Computed values

Compound, Symmetry, Case, Method, Remark, Result
ordered V3As0.75P0.25, Fm-3, -, PBEsol, -, formation energy per atom -0.56 eV per atom
GaTi3Zn2(110) slab, P4/mmm, 4.0-Å-thick slab, r2SCAN+D3(BJ)+SOC, doubtful: it includes the strain energy of another functional's geometry, surface energy 2.07 J/m^2